Compound	Space group	System	Method	Remark	Result
monoclinic Cu2SiS3	Cc, no. 9	Hg incorporated on the Si sublattice (Hg_Si)	r²SCAN, against HSE06's band edges	-	acceptor charge transition level referenced to the VBM 0.21 eV; deepest defect level measured from the nearest band edge 0.60 eV
TlSmSe2	R-3m, no. 166	-	r²SCAN+rVV10	-	NN Sm–Se separation 2.92 Å; NN Tl–Se separation 3.30 Å
Sr4Zn3F14(10-10) surface	P-62m, no. 189	terminated by Zn over 2 F	r²SCAN	-	perpendicular relaxation of the outermost zinc atoms away from the slab's central plane -0.54 Å
TlNbF8	Amm2, no. 38	keeping the ScNbF8 lattice	HSE	-	calculated minimum direct band gap 4.951 eV
MnFeTe4	P2/m, no. 10	-	r²SCAN+rVV10	-	heat of formation -0.21 eV/atom
Ir2NiCuAl2	P4mm, no. 99	-3.6% axial strain along [110] at fixed cross-section	LDA	-	calculated bandgap energy 0.00 eV
amorphous Sb40As14Se46	-	-	r²SCAN with HSE06's shift	a learned potential made the glass; this method failed a lab check: Tauc gap, between like materials	calculated optical band gap Eg from the Tauc plot 1.019 eV
hexagonal Pt2B(0001) deposited on cubic SrTe(100)	-	-	r²SCAN+rVV10	this method failed a lab check: work of separation	work of interfacial separation 1.43 J/m2
CsCdInF6	Imma	element: F	r²SCAN-L	-	volume dependence of the average ¹⁹F NMR shielding 1.00 ppm per %; largest ¹⁹F CSA span (Ω) 79 ppm
α-PbO2-type tin(IV) oxide	-	Sn 3d5/2 XPS peak	HSE	-	binding energy with respect to the top of the valence band 480.77 eV
Ge2SiO6	C2/c, no. 15	Cl incorporated on the O sublattice (Cl_O), Wyckoff position 8f (0.25, 0.05, 0.71)	HSE	-	charge-state transition level (+1/-1) referenced to the VBM 3.90 eV; charge-state transition level (+1/-1) under the CBM 2.00 eV
Ti2VZnN	P4/mmm, no. 123	-	r²SCAN	-	reflectance (λ = 450 nm) 53 %; reflectance (λ = 550 nm) 58 %; reflectance (λ = 633 nm) 54 %; reflectance (λ = 650 nm) 55 %